Calculated properties

Q: What does EAM (force field) give for B19 PtTi (Pmma)?
A: The cell volume V is 64.88 Å³ and the number of atoms in the cell is 4.

Task: estimate the DFT-r2SCAN result for Al$_6$Cu$_6$Zr (Immm).
Answer: cell volume V 359.3 Å³, number of formula units Z 2 and volume per atom 13.82 Å³